First-principles data

According to r2SCAN, against HSE06's band edges, a substitutional C impurity at the O site (C<sub>O</sub>) in tetragonal yttrium oxyfluoride has a defect PL peak position of 2.26 eV and a classical capture barrier of 0.95 eV.